First-principles data

NaZrTi₆N₈ in Fm3̄m, cubic by r2SCAN -> M_tot 0.00 μB per formula unit
Sc₂Br₅Cl in Cm, monoclinic by r2SCAN+D4 -> M_tot 0.00 μB per formula unit
SnGeO4 in Cmmm by PBEsol -> M_tot 0.00 μB per formula unit
Au4P2S6 in P-1 by optB86b-vdW -> M_tot 0.00 μB per formula unit
Tl₂Sn₂S₅ in C2/c, monoclinic by r2SCAN -> M_tot 0.00 μB per formula unit
Zn₇TiTa₈O₂₈ in P1, triclinic by r2SCAN (remark: the magnetic order is undecided) -> M_tot 1.94 μB per formula unit
MgZrGa₂ in P4/mmm, tetragonal by r2SCAN -> M_tot 0.00 μB per formula unit
Lu₁₆O₂₃ in P1, triclinic by r2SCAN -> M_tot 0.00 μB per formula unit
Co₂Pt₇ in P3̄1m, trigonal by r2SCAN+rVV10 -> M_tot 6.46 μB per formula unit
SrFeRuO₆ in P312, trigonal by HSE06 (remark: doubtful) -> M_tot 0.00 μB per formula unit
LuMn₂Sb₂ in P3̄m1, trigonal by r2SCAN -> M_tot 0.00 μB per formula unit
FeTh2S5 in C2/c by r2SCAN -> M_tot 0.00 μB per formula unit